At the DFT (LDA) level, corundum-type Ga₂O₃ shows a volume of the unit cell (hexagonal axes, Z = 6) of 290.8 Å³.
At the MACE-MPA-0 (machine-learned potential) level, tetragonal MoCo (P4/mmm) shows a unit-cell volume of 80.15 Å³ and a number of formula units Z of 3.
According to DFT (r2SCAN), monoclinic Zn₃SO₂ (Pm) has a unit cell volume of 168.8 Å³ and a number of formula units Z of 2.
At the B3LYP level, rhombohedral NiCO₃ (R3̄c) shows a unit cell volume (hexagonal axes) of 278.4 Å³, a number of atoms in the cell of 30 and a volume per atom of 9.280 Å³.
At the DFT-PBEsol level, tetragonal Ga₃B₂N₅ (I4̄m2) shows a unit cell volume of 178.5 Å³ and a number of atoms in the cell of 20.
At the r²SCAN+SOC level, Ba2PdCuP2 (Amm2) shows a unit-cell volume (Z = 2) of 286.8 Å³.
At the DFT-PBEsol level, B2Al10AsP7Sb4 (Cm) shows a unit-cell volume of 1061 Å³ and a number of atoms in the cell of 48.
At the PET-OMat-S (machine-learned potential) level, trigonal HfTiN₂ (P3̄m1) shows a volume of the conventional unit cell of 44.60 Å³ and a number of atoms in the cell of 4.
According to MACE-MPA-0 (machine-learned potential), tetragonal Zr₄CAs₄ (I4/mmm) has a cell volume (Z = 2) of 475.2 Å³ and a volume per atom of 26.40 Å³.
At the hybrid DFT (HSE06) level, tetragonal Nb₃Mn₂Ag (P4/mmm) shows a conventional cell volume of 92.44 Å³, a number of formula units Z of 1 and a volume per atom of 15.41 Å³.
According to HISS, rhombohedral In₃B₂AsSb₄ (R3m) has a volume of the unit cell (hexagonal axes, Z = 3) of 783.2 Å³.
At the DFT (r2SCAN) level, hexagonal Zr₃PdNiCuAl₃ (P6̄) shows a unit cell volume (Z = 1) of 150.0 Å³ and a volume per atom of 16.67 Å³.
At the DFT (r2SCAN) level, NaCuO2 (C2/m) shows a unit-cell volume of 91.04 Å³ and a number of atoms in the cell of 8.
At the EAM (force field) level, L12 PdAu3 (Pm-3m) shows a unit cell volume of 65.57 Å³, a number of formula units Z of 1 and a volume per atom of 16.39 Å³.
At the MACE-MPA-0 (machine-learned potential) level, H-type La₂Si₂O₇ shows a volume of the unit cell (Z = 4) of 599.8 Å³ and a volume per atom of 13.63 Å³.
At the PET-OMat-S (machine-learned potential) level, Ti5In4Ga (P4/mmm) shows a volume of the unit cell (10 atoms) of 185.4 Å³.